Calculated properties

PdNiSn₂ (P2₁/m) by PBEsol → unit cell volume 141.7 Å³, number of formula units Z 2, volume per atom 17.72 Å³
TaMoAu2 (Pmmm) by r2SCAN → cell volume V (Z = 1) 66.82 Å³
Ag₂Cu₄Ni₃Sn₃ (P3m1) by PBEsol → unit cell volume (Z = 1) 171.4 Å³
Ba₂RuHgN (P4/mmm) by r2SCAN → cell volume 129.1 Å³, number of atoms in the cell 5
La₃LuO₆ (P3m1) by MACE-MPA-0 (machine-learned potential) → unit cell volume (10 atoms) 155.6 Å³
NaAg₂InCl₆ (R3) by PBEsol → volume of the conventional unit cell (hexagonal axes, 30 atoms) 707.5 Å³
BeZn₃TeS₃ (R3m) by r2SCAN → unit cell volume (hexagonal axes, 24 atoms) 485.8 Å³
RhPbBi (Ima2) by PET-OMAD-S (machine-learned potential) → volume of the unit cell (12 atoms) 265.0 Å³